DFT results

Ag2PdBr8 (C2/m) by r2SCAN+rVV10 -> hole DOS effective mass 4.8 mₑ, effective density of states at the valence band edge at 300 K 2.6e+20 cm^-3, energy separation ΔE to the next valence band 0.01 eV
Hg₅AgO₆ (P1̄) by r2SCAN+rVV10 -> hole DOS effective mass 7.0 mₑ, effective density of states at the valence band edge at 300 K 4.7e+20 cm^-3, splitting between the top valence band and the next same-spin band 0.30 eV
Pd(AsF6)2 (P-1) by r2SCAN+rVV10 -> hole DOS effective mass 15 mₑ, effective density of states at the valence band edge at 300 K 1.5e+21 cm^-3, splitting between the top valence band and the next same-spin band 0.00 eV
RhBi₂S₄Cl (C2/m) by r2SCAN+rVV10 -> hole DOS effective mass 0.89 mₑ, effective density of states at the valence band edge at 300 K 2.1e+19 cm^-3, energy separation ΔE to the next valence band 0.65 eV
ScPaCl6 (C2/m) by r2SCAN+rVV10 -> hole DOS effective mass 4.0 mₑ, effective density of states at the valence band edge at 300 K 2e+20 cm^-3, splitting between the top valence band and the next same-spin band 0.49 eV